Computed values

| Formula | Symmetry | Method | Result |
|---|---|---|---|
| monoclinic CuMgCoF<sub>6</sub> | C2/c, monoclinic | r2SCAN+U | Cv (T = 50 K) 26.1 J/(mol K); Cv (T = 100 K) 81.9 J/(mol K); Cv (T = 200 K) 157.5 J/(mol K); Cv (T = 298 K) 188.1 J/(mol K); Cv (T = 600 K) 214.2 J/(mol K); Cv (T = 1000 K) 220.5 J/(mol K) |
| LaNi5Ge2 | Immm | r2SCAN | energy above the hull (EAH) 70 meV/atom; cohesion energy 4.75 eV atom⁻¹; density of states at the Fermi level 0.62 per eV per atom; γ<sub>band</sub> 11.76 mJ/(mol K²); volumetric mass density 8.25 g/cm^3 |
| La2WC2 | P42/mnm | r2SCAN | energy above the hull (EAH) 0.0 meV/atom; cohesion energy 6.48 eV atom⁻¹; density of states at the Fermi level 0.60 per eV per atom; γ<sub>band</sub> 7.05 mJ/(mol K²); volumetric mass density 8.87 g/cm^3; formation enthalpy with spin-orbit coupling -0.266 eV atom⁻¹ |
| cubic TaNiCo<sub>4</sub> | F-43m, cubic | PBEsol+DMFT | electronic specific-heat coefficient γ 70.44 mJ/(mol K²) |
| tetragonal ScIrPdIn | I-4m2, tetragonal | PBEsol+DMFT | electronic specific-heat coefficient γ 3.992 mJ/(mol K²) |
| rhombohedral CoPtH<sub>6</sub> | R-3, rhombohedral | PBEsol+DMFT | electronic specific-heat coefficient γ 15.648 mJ/(mol K²) |
| monoclinic BaAg<sub>3</sub>As<sub>2</sub> | C2/m, monoclinic | r2SCAN | energy above the hull (EAH) 20 meV/atom; cohesion energy 3.21 eV atom⁻¹; density of states at the Fermi level 0.22 per eV per atom; γ<sub>band</sub> 3.12 mJ/(mol K²); volumetric mass density 7.44 g/cm^3 |
| hexagonal vanadium phosphide (VP) | P-6m2, hexagonal | PBEsol+DMFT | electronic specific-heat coefficient γ 1.600 mJ/(mol K²) |